Computed values

Sr₂SnSbAs (P2₁/m, monoclinic) by r²SCAN+rVV10 shifted to the HSE06 gap → n∞ 3.19, ε∞ 10.1, refractive index at 589 nm 4.20, birefringence Δn at long wavelengths 0.466, double refraction for 589 nm light 1.298, direct absorption onset at α = 1 μm⁻¹ 1.20 eV
Ba₂BiInS₅ (Cmc2₁, orthorhombic) by r²SCAN+rVV10 shifted to the HSE06 gap → n∞ 2.52, ε∞ 6.36, refractive index at 589 nm 2.71, birefringence Δn at long wavelengths 0.112, double refraction for 589 nm light 0.152, direct absorption onset at α = 1 μm⁻¹ 2.86 eV
MgPaUO₆ (P3̄1c, trigonal) by r²SCAN shifted to the HSE06 gap → n∞ 2.01, ε∞ 4.06, refractive index at 589 nm 2.05, birefringence Δn at long wavelengths 0.037, double refraction for 589 nm light 0.039, constringence 38
Mg2MnPuO6 (R3) by r²SCAN+U shifted to the HSE06 gap → n∞ 2.36, ε∞ 5.57, refractive index at 589 nm 2.64, birefringence Δn at long wavelengths 0.102, double refraction for 589 nm light 0.166, direct absorption onset at α = 1 μm⁻¹ 2.61 eV
CsMgPO4 (Pnma) by r²SCAN shifted to the HSE06 gap → n∞ 1.55, ε∞ 2.41, refractive index at 589 nm 1.56, birefringence Δn at long wavelengths 0.007, double refraction for 589 nm light 0.007, constringence 72
ZnNiCoO(PO₄)₂ (Pnma, orthorhombic) by r²SCAN+U shifted to the HSE06 gap → n∞ 2.17, ε∞ 4.72, refractive index at 589 nm 2.96, birefringence Δn at long wavelengths 0.124, double refraction for 589 nm light 0.951, direct absorption onset at α = 1 μm⁻¹ 1.89 eV
K₄La₃BiS₈ (R3̄m, rhombohedral) by r²SCAN shifted to the HSE06 gap with spin–orbit coupling → n∞ 2.29, ε∞ 5.25, refractive index at 589 nm 2.46, birefringence Δn at long wavelengths 0.162, double refraction for 589 nm light 0.220, constringence 9.0
Tl₂Np₃SnS₈ (R3m, rhombohedral) by r²SCAN+rVV10 shifted to the HSE06 gap → n∞ 2.53, ε∞ 6.41, refractive index at 589 nm 2.93, birefringence Δn at long wavelengths 0.075, double refraction for 589 nm light 0.228, direct absorption onset at α = 1 μm⁻¹ 1.85 eV